DFT results

Crystal; Symmetry; Theory; Result
Fe6O18Sr5; R3m; r2SCAN meta-GGA; "volume of the conventional unit cell (hexagonal axes) 1030 Å³; number of atoms in the cell 87; volume per atom 11.84 Å³"
tin monophosphide; P-3m1; rev-vdW-DF2; "volume of the conventional unit cell 101.1 Å³; number of atoms in the cell 4"